Simulation summary

SnSr5Te6 (space group C2/m, No. 12); r2SCAN+rVV10; electron density-of-states effective mass 0.95 mₑ; NC (300 K) 2.3e+19 per cm³; CB1–CB2 separation 0.40 eV; hole eff. mass 2.4 mₑ; mdh* 3.8 mₑ; hole effective density of states (Nv) at room temperature 1.9e+20 per cm³
Be3Cs2S4 (space group Ibam, No. 72); r2SCAN meta-GGA; electron density-of-states effective mass 0.49 mₑ; NC (300 K) 8.5e+18 per cm³; CB1–CB2 separation 0.59 eV; hole eff. mass 2.0 mₑ; mdh* 2.1 mₑ; hole effective density of states (Nv) at room temperature 7.4e+19 per cm³
C8H9F8N4NiP (space group C2/c, No. 15); r2SCAN+rVV10; electron density-of-states effective mass 9.1 mₑ; NC (300 K) 6.8e+20 per cm³; ΔE to next CB (same spin) 0.00 eV; hole eff. mass 26 mₑ; mdh* 13 mₑ; hole effective density of states (Nv) at room temperature 1.2e+21 per cm³
SrBaSi (space group Pnma, No. 62); r2SCAN meta-GGA; electron density-of-states effective mass 1.2 mₑ; NC (300 K) 3.5e+19 per cm³; CB1–CB2 separation 0.15 eV; hole eff. mass 1.9 mₑ; mdh* 2.8 mₑ; hole effective density of states (Nv) at room temperature 1.2e+20 per cm³
HgCs2SiTe4 (space group I-42m, No. 121); r2SCAN+rVV10; electron density-of-states effective mass 0.39 mₑ; NC (300 K) 6.2e+18 per cm³; CB1–CB2 separation 1.70 eV; hole eff. mass 0.91 mₑ; mdh* 1.5 mₑ; hole effective density of states (Nv) at room temperature 4.6e+19 per cm³
C5H7N11O6 (space group P-1, No. 2); r2SCAN+rVV10; electron density-of-states effective mass 6.0 mₑ; NC (300 K) 3.6e+20 per cm³; CB1–CB2 separation 0.07 eV; hole eff. mass 17 mₑ; mdh* 9.7 mₑ; hole effective density of states (Nv) at room temperature 7.5e+20 per cm³
CaNb2O6 (calcium metaniobate) (space group C2/m, No. 12); r2SCAN meta-GGA; electron density-of-states effective mass 1.9 mₑ; NC (300 K) 6.4e+19 per cm³; CB1–CB2 separation 0.40 eV; hole eff. mass 1.8 mₑ; mdh* 3.5 mₑ; hole effective density of states (Nv) at room temperature 1.6e+20 per cm³
demicheleite-(Br) (BiSBr) (space group Pnma); r2SCAN+rVV10; electron density-of-states effective mass 1.4 mₑ; NC (300 K) 4.2e+19 per cm³; CB1–CB2 separation 0.00 eV; hole eff. mass 1.5 mₑ; mdh* 2.5 mₑ; hole effective density of states (Nv) at room temperature 9.6e+19 per cm³
SnURb2Se4 (space group P2/m, No. 10); r2SCAN+rVV10; electron density-of-states effective mass 5.4 mₑ; NC (300 K) 3.2e+20 per cm³; ΔE to next CB (same spin) 0.11 eV; hole eff. mass 1.9 mₑ; mdh* 4.7 mₑ; hole effective density of states (Nv) at room temperature 2.5e+20 per cm³
C8H6ClNO2 (space group P212121); r2SCAN+rVV10; electron density-of-states effective mass 11 mₑ; NC (300 K) 8.8e+20 per cm³; CB1–CB2 separation 0.00 eV; hole eff. mass 5.5 mₑ; mdh* 10 mₑ; hole effective density of states (Nv) at room temperature 8.3e+20 per cm³
Au2CuRbS2 (space group C2/m, No. 12); r2SCAN+rVV10; electron density-of-states effective mass 0.54 mₑ; NC (300 K) 1e+19 per cm³; CB1–CB2 separation 1.08 eV; hole eff. mass 0.53 mₑ; mdh* 0.55 mₑ; hole effective density of states (Nv) at room temperature 1e+19 per cm³
YNa2CsCl6 (space group R3, No. 146); r2SCAN+rVV10; electron density-of-states effective mass 17 mₑ; NC (300 K) 1.8e+21 per cm³; CB1–CB2 separation 0.02 eV; hole eff. mass 4.8 mₑ; mdh* 16 mₑ; hole effective density of states (Nv) at room temperature 1.6e+21 per cm³